DFT results

At the r²SCAN level, AgMnCrS4 (Imma) shows a formation energy relative to the convex hull of 0.0 meV atom⁻¹, a cohesion energy of 3.83 eV per atom, a density of states at the Fermi energy of 0.13 per eV per atom, a bare linear specific-heat coefficient γb of 2.17 mJ/(mol K²) and a theoretical density of 4.37 g/cc.
At the PBEsol+DMFT level, Ni₃Zn₃Ga₂ (Pmmm) shows an electronic specific heat coefficient of 8.416 mJ/(mol K²).